Calculated properties

formula & symmetry & functional & result \\
\hline
Cs$_3$C$_{14}$ & P$\bar{1}$, no. 2 & r²SCAN+rVV10 & unit cell volume (Z = 2) 441.3 Å³; volume per atom 12.98 Å³ \\
LaCuO3 & P4/mbm & r²SCAN & unit cell volume 114.2 Å³; number of atoms in the cell 10 \\
Ca$_2$Y$_2$CSb$_2$ & P$\bar{6}$m2, no. 187 & PBEsol & unit cell volume 197.3 Å³; number of atoms in the cell 7 \\
CdS & P6$_3$mc, no. 186 & Stillinger-Weber (force field) & unit cell volume (Z = 8) 397.3 Å³; volume per atom 24.83 Å³ \\
PbFCl-type BaIF & - & r²SCAN & unit cell volume 176.1 Å³; number of atoms in the cell 6 \\
InSbS & C2/m, no. 12 & PET-OMat-S+D3(BJ) (machine-learned potential) & unit cell volume (12 atoms) 336.7 Å³; volume per atom 28.06 Å³ \\
Tl2TiF6 & P-3m1 & PET-MAD-S 1.6 (machine-learned potential) & unit cell volume 144.5 Å³; number of atoms in the cell 9 \\
KTlCr2F6 & Fm-3m & PBEsol & unit cell volume (40 atoms) 569.8 Å³; volume per atom 14.25 Å³ \\
Co2O(PO4) & I41/amd & r²SCAN & unit cell volume 343.0 Å³; number of formula units Z 4 \\
MgMn2CSb & P4/mmm & r²SCAN & unit cell volume (5 atoms) 77.25 Å³ \\
CdBiGaS4 & C2 & PBE & unit cell volume (14 atoms) 379.3 Å³; volume per atom 27.09 Å³ \\
ZrMoSiGe & Pmmm, no. 47 & PBEsol & unit cell volume 64.89 Å³; number of formula units Z 1 \\
GeSb$_2$S$_4$ & I$\bar{4}$m2, no. 119 & PET-OMAD-S (machine-learned potential) & unit cell volume (14 atoms) 313.4 Å³; volume per atom 22.39 Å³ \\
MnFe$_2$Co$_3$ & P4/mmm, no. 123 & r²SCAN & unit cell volume 69.06 Å³; number of formula units Z 1; volume per atom 11.51 Å³ \\
WIr$_2$Co & Ama2, no. 40 & HSE06 & unit cell volume 213.5 Å³; number of formula units Z 4 \\
CaFe$_6$Bi$_2$ & P3m1, no. 156 & PBE & unit cell volume 302.0 Å³; number of atoms in the cell 18 \\
alpha-TiPt & - & revPBE+D3 & unit cell volume (4 atoms) 59.12 Å³; volume per atom 14.78 Å³ \\
GaAl$_2$As$_2$P & I$\bar{4}$m2, no. 119 & PET-MAD-S 1.6 (machine-learned potential) & unit cell volume 265.0 Å³; number of formula units Z 2 \\
Mn$_2$Ga$_2$Si & P$\bar{3}$m1, no. 164 & r²SCAN & unit cell volume (Z = 1) 72.15 Å³ \\
YLuGa2Te6 & Cm & r²SCAN+D3(BJ) & unit cell volume 669.2 Å³; number of atoms in the cell 20 \\
half-Heusler LiMgAs & - & PBE & unit cell volume (12 atoms) 239.4 Å³; volume per atom 19.95 Å³ \\
CuIn$_3$ & P2$_1$/m, no. 11 & r²SCAN & unit cell volume 172.8 Å³; number of formula units Z 2 \\
wurtzite SiC & - & non-SCC DFTB (tight binding) & unit cell volume (Z = 2) 42.23 Å³; volume per atom 10.56 Å³ \\
AgAuF$_4$ & Cmc2$_1$, no. 36 & r²SCAN+rVV10 & unit cell volume (24 atoms) 355.0 Å³ \\
Mg$_2$MnGa$_3$ & Cmcm, no. 63 & r²SCAN & unit cell volume 406.1 Å³; number of formula units Z 4 \\
ScPt$_2$ZnGa$_2$ & P$\bar{3}$m1, no. 164 & r²SCAN & unit cell volume 96.48 Å³; number of atoms in the cell 6; volume per atom 16.08 Å³ \\
CaC$_2$ & C2/m, no. 12 & r²SCAN & unit cell volume 292.5 Å³; number of formula units Z 6 \\
HfZrS$_3$Te & P3m1, no. 156 & vdW-DF2 & unit cell volume (6 atoms) 163.3 Å³ \\
MgHg$_3$S$_3$Se & R3m, no. 160 & PBEsol & unit cell volume (hexagonal axes, 24 atoms) 611.1 Å³; volume per atom 25.46 Å³ \\
PtAg3Zn4 & P4/mmm & PBEsol & unit cell volume 118.9 Å³; number of atoms in the cell 8 \\
LaMg$_4$Ni$_2$ & P4$_2$/mnm, no. 136 & r²SCAN & unit cell volume 280.3 Å³; number of formula units Z 2; volume per atom 20.02 Å³ \\
BaHfF$_6$ & Cmme, no. 67 & PET-MAD-S 1.6 (machine-learned potential) & unit cell volume 474.1 Å³; number of atoms in the cell 32 \\